Calculated properties

Q: What does PBEsol+DMFT give for NbPt3 in Pm-3m (on the lattice of NbIr3)?
A: The Sommerfeld coefficient is 16.104 mJ/(mol K²).

Task: estimate the PBEsol+DMFT result for CuClI in P1 (P1 order with 62% unlike pairs).
Answer: Sommerfeld coefficient 1.758 mJ/(mol K²)